{"compound": "Pb1 Si1 Sn2", "space_group": "P3m1, No. 156", "method": "LDA", "conventional cell volume (Z = 2) [Å³]": 247.9, "volume per atom [Å³]": 30.99}